A fluorine-for-oxygen substitution (F_O) in V2O5 (Cmcm, #63) (8f site at (0, 0.04, 0.12)) was studied in r2SCAN+rVV10 with HSE06 band edges, where its emission width at 300 K (hole capture at charge 0) equals 0.47 eV.